Zn2Sn2As3P (C2), P vacancy by r²SCAN+rVV10 with HSE06 band edges (remark: further charges may be stable) → zero phonon line (hole capture at charge -1) 0.57 eV, relaxation energy (hole capture at charge -1) 0.13 eV, mean phonon energy (hole capture at charge -1) 14 meV, lower bound on the Huang Rhys factor (hole capture at charge -1) 9.4, classical barrier to nonradiative capture (hole capture at charge -1) 0.35 eV, emission peak if radiative (hole capture at charge -1) 0.43 eV
NaHf2N3 (P-3m1) by BEEF-vdW → shear modulus (Hill average) 88.96 GPa, Young's modulus (Hill average) 220.3 GPa, elastic constant C11 373.7 GPa, elastic constant C12 106.1 GPa, elastic constant C13 38.78 GPa
Gd3Ta2N6 (I4/mmm) by r2SCAN → states at Fermi level with spin-orbit coupling 0.12 per eV per atom
Mn8O21 (P-1) by r²SCAN+U → energy above hull 421 meV/atom, density 3.40 g/cm³
BaSrNiF6 (P-31c) by r²SCAN+U → other spins edge below the valence band top 0.12 eV, other spins edge above the conduction band bottom 0.14 eV
Ag2HgSnTe2S2 (C2) by r²SCAN+rVV10 → energy above hull 59 meV/atom, cohesive energy 2.92 eV/atom, density 6.29 g/cm³, formation energy with spin-orbit coupling -0.206 eV/atom
Al2B3N3Sb2 (R3m) by rev-vdW-DF2 → volume 12.7 Å³ per atom
Ag3PSe4 (Pmn21), Se 3d core level, reference: 2H-NbSe2, in space group 194 by r2SCAN → binding energy from the valence band top 54.03 eV, binding energy shift 0.93 eV, initial state part of the shift 0.43 eV, screening part of the shift 0.50 eV